{"formula": "Ca6SeS5", "sg": "C2/m", "xc": "r2SCAN with spin–orbit coupling", "ΔSO [eV]": 0.16, "SOC-induced valence-band spin splitting [meV]": 0.00, "valence-band spin-splitting strength αv [eV Å]": 0.00, "conduction-band spin splitting [meV]": 0.00, "conduction-band spin-splitting constant α [eV Å]": 0.00}
{"formula": "α-ZnCl2", "xc": "r2SCAN+rVV10", "K/μ": 1.77, "longitudinal wave speed cL [km s⁻¹]": 3.05, "shear wave velocity [km s⁻¹]": 1.73, "mean acoustic wave velocity [km s⁻¹]": 1.93, "Debye temperature [K]": 199, "κph,min [W m⁻¹ K⁻¹]": 0.44}
{"formula": "Al4Sr3O9", "sg": "P-1", "xc": "r2SCAN", "√⟨u_a²⟩ of O at 298 K [Å]": 0.099, "RMS atomic displacement (O, b axis, 298 K) [Å]": 0.094, "rms thermal displacement of O atoms parallel to c at 298 K [Å]": 0.096}
{"formula": "β-Si3N4", "case": "Al substituting for Si complexed with a missing N atom", "xc": "HSE06", "metastable (+2/+1) thermodynamic transition level above the valence band edge [eV]": 1.42, "metastable (+2/+1) thermodynamic transition level below the conduction band edge [eV]": 4.36, "metastable (+1/0) thermodynamic transition level above the valence band edge [eV]": 0.48, "metastable (+1/0) thermodynamic transition level below the conduction band edge [eV]": 5.29}
{"formula": "Ga8As7P", "sg": "F-43m", "xc": "r2SCAN", "electron-phonon contribution to the band gap temperature coefficient at room temperature (fixed lattice) [meV/K]": -0.27, "constant-volume zero-point band-gap renormalisation [meV]": -38, "explicit electron-phonon contribution to the Eg shift at room temperature (zero-point plus thermal) [meV]": -98}
{"formula": "Hf5Si3N", "sg": "P63/mcm", "case": "(10-10) facet", "xc": "r2SCAN", "E_vac − EF [eV]": 4.37}
{"formula": "Y2GeS", "sg": "R-3m", "xc": "PET-OMat-S (machine-learned potential)", "lowest zone-center optical phonon frequency (negative if imaginary) [cm⁻¹]": 123.8}
{"formula": "InTi3N", "sg": "Pmmm", "case": "keeping the Zr3InN lattice", "xc": "r2SCAN", "theoretical VBM–CBM gap [eV]": 0.00}